Computed values

1. Ba2CoSbO6 (space group C2/m): r²SCAN+U ΔE for O2 release 2.95 eV per molecule, first-stage gravimetric O2 release capacity 1.0 %